Calculated properties

crystal	symmetry	functional	remark	result
LaPt2GeSi	P4/nmm	MACE-MPA-0 (machine-learned potential)	-	unit cell volume (Z = 2) 191.8 Å³
PuSn3	Pm-3m, no. 221	HISS	not the ground state	unit cell volume 100.6 Å³; number of atoms in the cell 4; volume per atom 25.14 Å³
AlBP2	P-6m2, no. 187	PBE+D3(BJ)	-	unit cell volume (Z = 1) 78.23 Å³; volume per atom 19.56 Å³
SeICl	P1, no. 1	rVV10	-	unit cell volume (6 atoms) 212.7 Å³
Ta2B	I4/mcm	DFT-PBEsol	-	unit cell volume (12 atoms) 160.5 Å³
ordered Hf0.5Ti0.5C	R-3m, no. 166	DFT-PBEsol	-	unit cell volume (hexagonal axes) 133.7 Å³; number of atoms in the cell 12
BaBi2HfO6	R3	PET-MAD-S 1.6 (machine-learned potential)	-	unit cell volume (hexagonal axes, Z = 3) 487.6 Å³; volume per atom 16.25 Å³
Ba2CoCuN	P4/mmm, no. 123	DFT-r2SCAN	-	unit cell volume (5 atoms) 114.4 Å³
CaZn	Cmcm, no. 63	DFT-PBEsol	-	unit cell volume 201.9 Å³; number of atoms in the cell 8
lithium hexafluoroantimonate	R-3, no. 148	DFT-HSE06	-	unit cell volume (hexagonal axes, 24 atoms) 340.1 Å³; volume per atom 14.17 Å³
Hf5Pb3	P63/mcm, no. 193	DFT-r2SCAN	-	unit cell volume 363.2 Å³; number of atoms in the cell 16
rock-salt germanium selenide	Fm-3m, no. 225	PBE+SOC	-	unit cell volume 181.7 Å³; number of atoms in the cell 8; volume per atom 22.71 Å³